DFT results

crystal, space group, theory, E_hull [meV atom⁻¹], crystal binding energy relative to isolated atoms [eV per atom], theoretical density [g/cc]
Lu2Zr2O7, C2/m, DFT-r2SCAN, 133, 7.31, 6.17